First-principles data

[DFT-PBEsol] Pd2Si (palladium silicide) (space group Fm-3m): volume of the unit cell (12 atoms) = 181.1 Å³
[MS0] LiC2S2 (space group C2/m): volume of the unit cell (Z = 4) = 372.4 Å³
[rev-vdW-DF2] CrTaSe4 (chromium tantalum selenide) (space group Pmn2_1): volume of the unit cell (12 atoms) = 261.0 Å³
[r2SCANh] BaNb6O16 (space group Amm2): volume of the unit cell (46 atoms) = 601.7 Å³, volume per atom = 13.08 Å³
[DFT-r2SCAN] TiCr2B2 (titanium chromium boride) (space group I4/mmm): volume of the unit cell (10 atoms) = 99.20 Å³
[DFT-r2SCAN] YNi2Ge2 (space group I4/mmm): volume of the unit cell = 159.0 Å³, number of atoms in the cell = 10
[DFT-r2SCAN] Ni-Sn compound Ni2Sn (space group P6_3/mmc): volume of the unit cell = 81.77 Å³, number of atoms in the cell = 6
[DFT-HSE06] Ca2HgZnS4 (calcium mercury zinc sulfide) (space group I-42m): volume of the unit cell = 426.6 Å³, number of atoms in the cell = 16
[MS2] Mo-Au compound MoAu2 (space group Fd-3m): volume of the unit cell = 415.9 Å³, number of atoms in the cell = 24
[DFT-r2SCAN] CaBi(BF4)F6 (space group P21/c): volume of the unit cell = 723.8 Å³, number of atoms in the cell = 52
[DFT-r2SCAN] Na-Ga-Sn compound NaGaSn5 (space group C2): volume of the unit cell (14 atoms) = 444.2 Å³
[MACE-MPA-0 (machine-learned potential)] HfZr7C4O (space group R3m): volume of the unit cell (hexagonal axes) = 612.1 Å³, number of atoms in the cell = 39
[DFT-PBEsol] Ru-Co-Al compound RuCoAl2 (space group P4/mmm): volume of the unit cell (4 atoms) = 49.09 Å³
[optB88-vdW] Pb4S2SeTe (space group Cm) (remark: doubtful: it relaxed to a cell whose proportions differ from the given one's by over 8%): volume of the unit cell = 585.1 Å³, number of formula units Z = 2
[DFT-r2SCAN] Sr-Cu-Zn compound Sr3Cu2Zn4 (space group C2/m): volume of the unit cell (18 atoms) = 426.4 Å³
[DFT-r2SCAN] BaWS4 (barium tungsten sulfide) (space group I4_1/a): volume of the unit cell = 692.6 Å³, number of formula units Z = 4